Computed values

GeRu2O7 (Pnna, #52) by r²SCAN+rVV10 => unit cell volume 403.2 Å³, number of formula units Z 4
BaZn5 (Cmcm, #63) by r2SCAN meta-GGA => unit cell volume 471.4 Å³, number of atoms in the cell 24
ordered Ba0.75Sr0.25O (Amm2, #38) by optPBE-vdW => unit cell volume (16 atoms) 421.3 Å³
ordered Hf0.5Zr0.5O2 (Cmmm, #65) by DFT (PBEsol) => unit cell volume 150.4 Å³, number of atoms in the cell 12, volume per atom 12.53 Å³
RuCo (Cmmm, #65) by DFT (PBEsol) => unit cell volume 49.40 Å³, number of atoms in the cell 4
ZnPd5Al4 (P4/mmm, #123) by PET-OMat-S (machine-learned potential) => unit cell volume 145.4 Å³, number of formula units Z 1, volume per atom 14.54 Å³
Sc6PtSeS (P-6, #174) by DFT-LDA => unit cell volume (9 atoms) 165.1 Å³
LiLa2FeO6 (R-3, #148) by r²SCAN+U => unit cell volume (hexagonal axes) 338.4 Å³, number of atoms in the cell 30
Pb2Lu2O5 (P4/mmm, #123) by r2SCAN meta-GGA => unit cell volume 146.1 Å³, number of atoms in the cell 9, volume per atom 16.24 Å³
PaI3Br (C2/m, #12) by r²SCAN+rVV10 => unit cell volume 859.6 Å³, number of formula units Z 4
C16H28N10O10Zn (P-1) by r²SCAN+rVV10 => unit cell volume (65 atoms) 574.0 Å³, volume per atom 8.830 Å³
Yb3YMg3Al (R-3m, #166) by r2SCAN meta-GGA => unit cell volume (hexagonal axes) 646.1 Å³, number of atoms in the cell 24
BaCaZn (P4/nmm, #129) by HSE06 hybrid DFT => unit cell volume (6 atoms) 226.0 Å³, volume per atom 37.67 Å³
AgAu5S2F4 (C2/m, #12) by DFT (PBEsol) => unit cell volume 403.0 Å³, number of atoms in the cell 24
Zr6PdAl (Pm-3, #200) by r²SCAN+rVV10 => unit cell volume (Z = 1) 164.1 Å³
CsPt2S3 (R-3m, #166) by HSE06 hybrid DFT => unit cell volume (hexagonal axes) 941.4 Å³, number of formula units Z 6
RbFeO3 (R-3m) by MACE-MPA-0 (machine-learned potential) => unit cell volume (hexagonal axes) 504.6 Å³, number of formula units Z 6
Y3Cu5 (P-62m) by r2SCAN meta-GGA => unit cell volume (Z = 1) 157.0 Å³
montroydite (HgO) (Pnma) by PBE+D3(BJ) => unit cell volume 134.6 Å³, number of atoms in the cell 8
Mg4La4CdHg3In4 (P-43m) by DFT (PBEsol) => unit cell volume (16 atoms) 404.3 Å³, volume per atom 25.27 Å³
S (P3_221, #154) by optB88-vdW => unit cell volume (3 atoms) 72.68 Å³
KBH4 (F-43m, #216) by r2SCAN meta-GGA => unit cell volume 334.3 Å³, number of atoms in the cell 24
Cd(OH)Br (P6_3mc, #186) by r2SCAN meta-GGA => unit cell volume (Z = 2) 131.4 Å³, volume per atom 16.43 Å³
Zn2SnS4 (I-4, #82) by HSE06 hybrid DFT => unit cell volume (14 atoms) 318.5 Å³
Ba4AgGe (C2/c) by r2SCAN meta-GGA => unit cell volume 1047 Å³, number of atoms in the cell 24, volume per atom 43.64 Å³
PdAs2 (Pa-3) by r2SCAN meta-GGA => unit cell volume (12 atoms) 219.1 Å³, volume per atom 18.26 Å³
In4Ni4BiSb3 (P-43m, #215) by SOGGA => unit cell volume 238.5 Å³, number of atoms in the cell 12, volume per atom 19.87 Å³
wurtzite InSb by r2SCAN meta-GGA => unit cell volume 141.0 Å³, number of atoms in the cell 4
YGaSi2 (P4/mmm, #123) by DFT (PBEsol) => unit cell volume 70.92 Å³, number of atoms in the cell 4
AuCu3Sn4 (C2/m, #12) by DFT (PBEsol) => unit cell volume (16 atoms) 309.3 Å³, volume per atom 19.33 Å³
gamma′-Cu3Al by r2SCAN meta-GGA => unit cell volume 96.44 Å³, number of atoms in the cell 8, volume per atom 12.05 Å³
RbAuTlSb (Amm2, #38) by r²SCAN+rVV10 => unit cell volume (Z = 4) 521.0 Å³